BiGaO4 [Cmmm, No. 65] | MACE-MPA-0 (machine-learned potential) | VRH shear modulus G 66.39 GPa | modulus of elasticity (Hill average) 173.6 GPa | νH 0.307 | speed of sound (longitudinal, polycrystalline) 5.594 km s⁻¹ | vt (polycrystal) 2.950 km s⁻¹ | θD from the mean sound velocity 423.9 K
Sn7Ru2Sr3 [Cmmm, No. 65] | r²SCAN | N(EF) including spin-orbit coupling 0.60 per eV per atom
TiNiAl [P63/mmc] | MACE-MPA-0 (machine-learned potential) | VRH shear modulus G 53.46 GPa | modulus of elasticity (Hill average) 141.3 GPa | second-order elastic constant C11 260.2 GPa | second-order elastic constant C12 117.3 GPa | second-order elastic constant C13 85.99 GPa | second-order elastic constant C33 148.6 GPa
HgGd2O4 [C2/m, No. 12] | r²SCAN | minimum Hg–O interatomic distance 1.99 Å | minimum Gd–O interatomic distance 2.25 Å
URhKSe3 [Cmcm, No. 63] | r²SCAN+rVV10 | volume 24.9 Å^3/atom
Rh2AgB [P-3m1] | r²SCAN | volume-normalised absorption cross-section of a small spherical particle in water over 400–700 nm 25 μm²/μm³ | volume-normalised absorption cross-section of a small spherical particle in water over 700–1350 nm 5.7 μm²/μm³
IrMn2Si [F-43m, No. 216] | r²SCAN | Mn spin moment magnitude (with SOC) 3.46 Bohr magnetons | Ir spin moment magnitude (with SOC) 0.18 Bohr magnetons
Co12U6Ge4C [Im-3m, No. 229] | r²SCAN | calculated band gap with SOC 0.00 eV
SnPb2Cl8 [C2/m, No. 12] | r²SCAN+rVV10 | electron effective mass for density of states calculations 3.2 m₀ | CB effective density of states at 300 K 1.5e+20 cm^-3 | energy difference between the first and second conduction bands 1.40 eV | effective mass of holes 3.7 m₀ | hole DOS mass mdh 8.6 m₀ | effective valence band density of states (300 K) 6.4e+20 cm^-3
GaIr2Hf [Fmmm, No. 69] | PBEsol | density of states within about 0.4 eV of the Fermi energy 0.236 states/eV per atom
ordered GaP0.8Sb0.2 [R3m, No. 160] | r²SCAN (remark: doubtful: the gap is so narrow that the bands may be inverted) | electron effective mass 0.19 m₀
Pd4Sb [I4/m] | r²SCAN | ε′(633 nm) -6.5 | dielectric loss factor ε″ at 633 nm wavelength 16
SnCdAg2SeS3 [Cm, No. 8], n-type conduction | HSE06+SOC | S (900 K, doping 1e+18 cm⁻³) -405 μV/K | S (900 K, doping 1e+19 cm⁻³) -217 μV/K | S (900 K, doping 1e+20 cm⁻³) -80 μV/K
ordered Rb0.5Na0.5Li3SiO4 [C2/m, No. 12] | r²SCAN | formation enthalpy -2.50 eV per atom
Ca5BC4Cl3 [Cmcm, No. 63] | r²SCAN shifted to the HSE06 gap | calculated absorption onset energy minus bandgap 0.98 eV | optical absorption edge at 10 μm⁻¹ (direct transitions only) 2.54 eV | optical absorption coefficient for vertical transitions at a wavelength of 589 nm 0.33 per μm | η_max of an ideal 0.5 μm thick solar cell (direct transitions only) 11.0 %
Al4Ir2Li [R-3m, No. 166] | r²SCAN | width of the hyperbolic energy window 0.00 eV | chroma √(a*² + b*²) 16 | L* colour parameter 80 | a* value 9 | b* (yellowness/blueness) 13 | lowest principal plasma energy 3.54 eV